Calculated properties

OsFeNa₂O₆ (space group #12) / DFT-r2SCAN / Curie temperature 147 K / molecular-field ordering temperature 238 K / paramagnetic Curie temperature θp 238 K / total magnon bandwidth W_mag 65 meV
Mn₃O₂F₄ (space group #31) / r2SCAN+U / Curie temperature 198 K / molecular-field ordering temperature 367 K / paramagnetic Curie temperature θp 354 K / total magnon bandwidth W_mag 77 meV / quadratic spin-wave dispersion coefficient 44 meV Å² / exchange stiffness constant Aex 2.2 pJ/m
Na2Cr2SbS6 (space group C2/m) / DFT-r2SCAN / Curie temperature 519 K / molecular-field ordering temperature 908 K / paramagnetic Curie temperature θp 908 K / total magnon bandwidth W_mag 286 meV / quadratic spin-wave dispersion coefficient 193 meV Å² / exchange stiffness constant Aex 1.7 pJ/m
V4Mn3Ga (space group Pmmm) / DFT-r2SCAN (remark: may be wrong, to judge by measurements) / Curie temperature 2330 K / molecular-field ordering temperature 3330 K / paramagnetic Curie temperature θp -5500 K / total magnon bandwidth W_mag 773 meV
Mn(PO4)(OH) (space group P-1) / r2SCAN+U / Curie temperature 28 K / molecular-field ordering temperature 38 K / paramagnetic Curie temperature θp 38 K / total magnon bandwidth W_mag 14 meV / quadratic spin-wave dispersion coefficient 26 meV Å² / exchange stiffness constant Aex 0.38 pJ/m
Co₁₂Mg₂P₇ (space group #174) / DFT-r2SCAN / Curie temperature 125 K / molecular-field ordering temperature 181 K / paramagnetic Curie temperature θp 181 K / total magnon bandwidth W_mag 111 meV
V2CoB2 (space group P4/mbm) / DFT-r2SCAN / Curie temperature 356 K / molecular-field ordering temperature 413 K / paramagnetic Curie temperature θp 291 K / total magnon bandwidth W_mag 456 meV
Ti₂Ba₂O₅ (space group #74) / DFT-r2SCAN / Curie temperature 384 K / molecular-field ordering temperature 591 K / paramagnetic Curie temperature θp 587 K / total magnon bandwidth W_mag 757 meV
CrAg₂SrF₈ (space group #10) / DFT-r2SCAN / Curie temperature 77 K
Ag2Mg2F7 (space group Fd-3m) / DFT-r2SCAN / Curie temperature 127 K / molecular-field ordering temperature 187 K / paramagnetic Curie temperature θp 187 K / total magnon bandwidth W_mag 265 meV
CrMg₂SbO₆ (space group #11) / r2SCAN+U / Curie temperature 11 K / molecular-field ordering temperature 23 K / paramagnetic Curie temperature θp 23 K / total magnon bandwidth W_mag 7.4 meV / quadratic spin-wave dispersion coefficient 5.6 meV Å² / exchange stiffness constant Aex 0.07 pJ/m
MoVLiF₆ (space group #163) / r2SCAN+U / Curie temperature 4.6 K / molecular-field ordering temperature 6.4 K / paramagnetic Curie temperature θp 6.4 K / total magnon bandwidth W_mag 2.3 meV / quadratic spin-wave dispersion coefficient 2.6 meV Å² / exchange stiffness constant Aex 0.06 pJ/m
AlVNbTi (space group #216) / DFT-r2SCAN (remark: may be wrong, to judge by measurements) / Curie temperature 2240 K / molecular-field ordering temperature 2640 K / paramagnetic Curie temperature θp 2640 K / total magnon bandwidth W_mag 828 meV
Fe₄Ti₃Ge₂Si₂ (space group #71) / DFT-r2SCAN / Curie temperature 551 K / molecular-field ordering temperature 946 K / paramagnetic Curie temperature θp 946 K / total magnon bandwidth W_mag 490 meV
VScSbO₆ (space group #15) / r2SCAN+U / Curie temperature 12 K / molecular-field ordering temperature 21 K / paramagnetic Curie temperature θp 21 K / total magnon bandwidth W_mag 21 meV / quadratic spin-wave dispersion coefficient 22 meV Å² / exchange stiffness constant Aex 0.08 pJ/m